Simulation summary

With DFT (PBEsol), we obtain for Sn2Pb3Si3 [Amm2] a cell volume V of 491.9 Å³ and a number of atoms in the cell of 16. With DFT (PBE), we obtain for Mg2Pb [Fm-3m] a cell volume V of 330.7 Å³, a number of atoms in the cell of 12 and a volume per atom of 27.56 Å³. Calculations on CdZnTe<sub>2</sub> [P-4m2] with vdW-DF-C09 yield a cell volume V of 126.8 Å³, a number of atoms in the cell of 4 and a volume per atom of 31.70 Å³. Calculations on vacancy-ordered double perovskite Tl2ZrCl6 [Fm-3m] with r²SCAN+rVV10 yield a cell volume V of 976.3 Å³ and a number of atoms in the cell of 36. Calculations on Ba<sub>2</sub>HgWO<sub>6</sub> [R-3] with HSEsol yield a cell volume V (hexagonal axes) of 436.8 Å³ and a number of atoms in the cell of 30. With DFT (PBE), we obtain for ScGeTe [P4/nmm] a cell volume V of 134.2 Å³ and a number of atoms in the cell of 6. Calculations on K<sub>2</sub>Mg<sub>3</sub>GeP<sub>4</sub> [C222] with DFT (r2SCAN) yield a cell volume V of 493.9 Å³ and a number of formula units Z of 2. With DFT (r2SCAN), we obtain for tungsten digermanide (WGe<sub>2</sub>) [I4/mmm] a cell volume V of 90.40 Å³ and a number of formula units Z of 2. With DFT (r2SCAN), we obtain for TaVGe<sub>2</sub> [Cmcm] a cell volume V (16 atoms) of 252.6 Å³. With DFT (r2SCAN), we obtain for VMo<sub>2</sub>N<sub>4</sub> [Pnnm] a cell volume V (14 atoms) of 143.4 Å³. With DFT (r2SCAN), we obtain for Cu3MnS4 [P-43m] a cell volume V of 157.7 Å³ and a number of formula units Z of 1. With DFT (r2SCAN), we obtain for CsCoTi<sub>2</sub>O<sub>6</sub> [P-31m] a cell volume V of 157.0 Å³ and a number of atoms in the cell of 10.